When TaMo5 (space group Cmmm) is calculated with MACE-MPA-0 (machine-learned potential), the cell volume (12 atoms) is 193.2 Å³.
We ran PET-MAD-S 1.6 (machine-learned potential) on Cd7S6Te (space group R-3m) and found that its cell volume (hexagonal axes) is 890.4 Å³ and its number of formula units Z is 3.
We ran r²SCAN+U on potassium ferrate(VI) (space group Pnma) and found that its cell volume (Z = 4) is 454.4 Å³.
We ran r²SCAN+SOC on Mo5W (space group Cmmm) and found that its cell volume is 188.3 Å³, its number of atoms in the cell is 12 and its volume per atom is 15.69 Å³.
We ran DFT-r2SCAN on vanadium(II) oxide (space group R-3) and found that its cell volume (hexagonal axes, Z = 18) is 362.2 Å³.
When AsCaHTi (space group P4/nmm) is calculated with DFT-r2SCAN, the cell volume (8 atoms) is 137.4 Å³.
When As2Ga5Sb3 (space group R3m) is calculated with PET-MAD-S 1.6 (machine-learned potential), the cell volume (hexagonal axes) is 793.6 Å³ and the number of formula units Z is 3.
We ran SevenNet-l3i5 (machine-learned potential) on Nb2O8TiV (space group Cm) and found that its cell volume is 325.1 Å³ and its number of formula units Z is 2.